{"formula": "InN", "sg": "F-43m", "case": "(111) surface", "xc": "r2SCAN", "surface energy σ [J m-2]": 2.17}
{"formula": "CdK2SbH", "sg": "P21/m", "case": "(1 0 0)-oriented surface, 21.2 Å film", "xc": "HSE06", "surface energy σ [J m-2]": 0.14}
{"formula": "CaReO4Cl·2H2O", "sg": "Cmcm", "case": "(1 1 0)-oriented surface, outermost layer Ca, subsurface O", "xc": "r2SCAN", "surface energy σ [J m-2]": 0.40}
{"formula": "Ta2Ni4O9", "sg": "P-3c1", "case": "(10-12)-oriented surface", "xc": "r²SCAN+U", "surface energy σ [J m-2]": 1.21}
{"formula": "GaNiV6", "sg": "Pm-3", "case": "(1 0 0)-oriented surface", "xc": "r2SCAN", "surface energy σ [J m-2]": 2.48}
{"formula": "KCaP", "sg": "P4/nmm", "case": "(001) surface", "xc": "r2SCAN", "surface energy σ [J m-2]": 0.27}
{"formula": "SrAl2", "sg": "Imma", "case": "(110) surface, ending in Al over Sr", "xc": "r2SCAN", "surface energy σ [J m-2]": 1.04}
{"formula": "Nb4Li2O11", "sg": "C2/c", "case": "(1 0 -1)-oriented surface", "xc": "r2SCAN", "remark": "perhaps lowered by a distortion", "surface energy σ [J m-2]": 0.91}
{"formula": "scheelite-type BiLiF4", "case": "(1 1 2)-oriented surface", "xc": "r²SCAN+rVV10", "surface energy σ [J m-2]": 0.57}
{"formula": "defect chalcopyrite CdAl2Te4", "sg": "I-4", "case": "(101) surface", "xc": "r2SCAN", "remark": "may be polar", "surface energy σ [J m-2]": 0.38}
{"formula": "ScLaSi", "sg": "I4/mmm", "case": "(0 0 1)-oriented surface", "xc": "r2SCAN", "surface energy σ [J m-2]": 0.62}
{"formula": "AgCu2Al", "sg": "P4mm", "case": "(110) surface, 4.3 Å film", "xc": "r²SCAN+D3(BJ)+SOC", "remark": "doubtful: it includes the strain energy of another functional's geometry", "surface energy σ [J m-2]": 1.59}
{"formula": "V8N", "sg": "P42/mnm", "case": "(2 1 0)-oriented surface", "xc": "r2SCAN", "surface energy σ [J m-2]": 2.89}
{"formula": "CrB-type TaB", "case": "(0 0 1)-oriented surface, outermost layer TaB, subsurface TaB", "xc": "r2SCAN", "surface energy σ [J m-2]": 3.61}
{"formula": "CaSr2F6", "sg": "P-3m1", "case": "(10-11)-oriented surface", "xc": "r²SCAN+rVV10", "surface energy σ [J m-2]": 0.67}
{"formula": "SmBO3", "sg": "P-1", "case": "(0 1 0)-oriented surface, outermost layer O, subsurface O and Sm", "xc": "r2SCAN", "surface energy σ [J m-2]": 0.89}
{"formula": "Ba2GaGeN", "sg": "P21/m", "case": "(10-1) surface, ending in Ge over Ba", "xc": "r²SCAN+rVV10", "surface energy σ [J m-2]": 0.75}
{"formula": "Pr2Ni5B4", "sg": "C2/m", "case": "(110) surface, ending in B over Ni", "xc": "r2SCAN", "surface energy σ [J m-2]": 1.74}
{"formula": "Al16Pd7Zr6", "sg": "Fm-3m", "case": "(1 1 1)-oriented surface", "xc": "r2SCAN", "surface energy σ [J m-2]": 1.71}
{"formula": "Ni3Fe5", "sg": "P4/mmm", "case": "(1 0 3)-oriented surface", "xc": "r2SCAN", "surface energy σ [J m-2]": 2.47}
{"formula": "Tl2CO3", "sg": "C2/m", "case": "(0 0 1)-oriented surface, 19.2 Å film", "xc": "r2SCAN", "surface energy σ [J m-2]": 0.14}
{"formula": "Sc2S3", "sg": "Fddd", "case": "(0 0 1)-oriented surface", "xc": "r2SCAN", "surface energy σ [J m-2]": 0.59}
{"formula": "Zn2GeO4", "sg": "I-42d", "case": "(001) surface", "xc": "r2SCAN", "surface energy σ [J m-2]": 1.25}
{"formula": "Cu3Pd", "sg": "I4/mmm", "case": "(1 1 2)-oriented surface", "xc": "r2SCAN", "surface energy σ [J m-2]": 1.73}